Compound; Symmetry; Case; Method; Remark; Result
CuPt-ordered GaAs0.5P0.5; -; -; HSE06 + spin-orbit coupling; -; "Seebeck coefficient along a at zero doping and T = 900 K -269 μV/K; Seebeck coefficient Sc of the undoped material at 900 K -488 μV/K"
Al3Hf3Pd; No. 63; -; r2SCAN; -; density of states at the Fermi level with spin-orbit coupling 0.49 per eV per atom
I6In2KPu; No. 146; -; r2SCAN+rVV10; -; "distance between the nearest plutonium and iodine atoms 3.09 Å; distance between the nearest potassium and iodine atoms 3.40 Å; distance between the nearest indium and iodine atoms 3.42 Å"
CuInTiZn; No. 216; -; PBEsol; -; "min. optical phonon freq. at Γ (imag. as negative) 131.7 cm^-1; electron-phonon coupling constant λ 0.267; electronic MFP λe (T = 300 K) 6.608 nm"
Ga2Ir3Ti2; No. 166; 193Ir Mössbauer spectrum; r2SCAN; -; site-averaged isomer shift δIS (rel. to Ir metal) 0.64 mm/s
CuPtTe4; P2/m; -; r2SCAN+rVV10; -; "intraband plasma frequency 4.61 eV; Fermi-surface rms average of vF 6.35 ×10⁵ m/s; figure of merit ρ0λ 15.8 ×10⁻¹⁶ Ω m²; lowest free-carrier plasma energy 4.55 eV; largest principal plasma frequency 4.69 eV; ρλ product along the best axis 15.2 ×10⁻¹⁶ Ω m²"
AgZnGaF6; P-31c; -; r2SCAN; -; "me* in the ab plane 0.49 m_0; electron effective mass along c 0.52 m_0"
ordered In0.125Ga0.875N; No. 8; Sn atom occupying an In lattice site, host decomposition products as atomic reservoirs; r2SCAN with HSE06 band edges; further charges may be stable; "ΔEf(q = +1) with the Fermi energy at the VBM -1.64 eV; ΔEf(q = 0) with the Fermi energy at the VBM 1.03 eV"